DFT results

[r2SCAN] La2Rh3IrGa4 (space group P-4m2, no. 115), 193Ir Mössbauer spectrum: Ir isomer shift δ (vs. Ir metal) = 0.23 mm/s
[r2SCAN] CoNiIr (space group C2/m, no. 12), 193Ir Mössbauer spectrum: Ir isomer shift δ (vs. Ir metal) = 0.74 mm/s
[r2SCAN] Ba3Ir2Sn4 (space group C2/m, no. 12), 193Ir Mössbauer spectrum: Ir isomer shift δ (vs. Ir metal) = -0.32 mm/s
[r2SCAN] Ca2Ir2Cu (space group Immm, no. 71), 193Ir Mössbauer spectrum: Ir isomer shift δ (vs. Ir metal) = 2.11 mm/s
[r2SCAN] Ba2IrZn2 (space group C2/m, no. 12), 193Ir Mössbauer spectrum: Ir isomer shift δ (vs. Ir metal) = 1.48 mm/s
[r2SCAN] Ca8Ir2Cu (space group Cm, no. 8), 193Ir Mössbauer spectrum: Ir isomer shift δ (vs. Ir metal) = 2.27 mm/s
[r2SCAN] BaIrO3 (barium iridate) (space group Cmcm, no. 63), 193Ir Mössbauer spectrum: Ir isomer shift δ (vs. Ir metal) = -0.92 mm/s
[r2SCAN] Ba6IrAg2Au (space group P21/c), 193Ir Mössbauer spectrum: Ir isomer shift δ (vs. Ir metal) = 3.28 mm/s
[r2SCAN] AuIrSe4 (space group P2/m, no. 10), 193Ir Mössbauer spectrum: Ir isomer shift δ (vs. Ir metal) = -0.73 mm/s
[r2SCAN] TiIrGa5 (space group P4/mmm), 193Ir Mössbauer spectrum: Ir isomer shift δ (vs. Ir metal) = -0.17 mm/s
[r2SCAN] IrAuZn2 (space group I4/mmm, no. 139), 193Ir Mössbauer spectrum: Ir isomer shift δ (vs. Ir metal) = -1.01 mm/s
[r2SCAN] Y5Sc4Ir4 (space group I4/m, no. 87), 193Ir Mössbauer spectrum: Ir isomer shift δ (vs. Ir metal) = 2.39 mm/s
[r2SCAN] ScAlIrO6 (space group P-31c, no. 163), 193Ir Mössbauer spectrum: Ir isomer shift δ (vs. Ir metal) = 0.80 mm/s
[r2SCAN] ScRhIrZn (space group F-43m, no. 216), 193Ir Mössbauer spectrum: Ir isomer shift δ (vs. Ir metal) = 0.00 mm/s, quadrupolar splitting for Ir = 0.00 mm/s
[r2SCAN] Hf3Ir2PdAl3 (space group P-62m), 193Ir Mössbauer spectrum: Ir isomer shift δ (vs. Ir metal) = 1.62 mm/s
[r2SCAN] LaIrPdGe2 (space group P4/nmm), 193Ir Mössbauer spectrum: Ir isomer shift δ (vs. Ir metal) = -0.53 mm/s
[r2SCAN] Sr2Ir2In (space group Immm, no. 71), 193Ir Mössbauer spectrum: Ir isomer shift δ (vs. Ir metal) = 1.34 mm/s
[r2SCAN] MgIrSn (space group P4/nmm, no. 129), 193Ir Mössbauer spectrum: Ir isomer shift δ (vs. Ir metal) = -0.71 mm/s
[r2SCAN] Ta3RhIr2 (space group P4/mmm, no. 123), 193Ir Mössbauer spectrum: Ir isomer shift δ (vs. Ir metal) = 0.92 mm/s
[r2SCAN] Ba4IrAg (space group C2/c, no. 15), 193Ir Mössbauer spectrum: Ir isomer shift δ (vs. Ir metal) = 2.41 mm/s
[r2SCAN] AgIrTeO6 (space group P-31c, no. 163), 193Ir Mössbauer spectrum: Ir isomer shift δ (vs. Ir metal) = -0.29 mm/s
[r2SCAN] Ir4Zn3Ga (space group I4/mmm, no. 139), 193Ir Mössbauer spectrum: Ir isomer shift δ (vs. Ir metal) = -1.21 mm/s
[r2SCAN] Mg3TaIr4 (space group P4/mmm), 193Ir Mössbauer spectrum: Ir isomer shift δ (vs. Ir metal) = 0.20 mm/s
[r²SCAN+rVV10] BaSrNiIr (space group R3m, no. 160), 193Ir Mössbauer spectrum: Ir isomer shift δ (vs. Ir metal) = 2.17 mm/s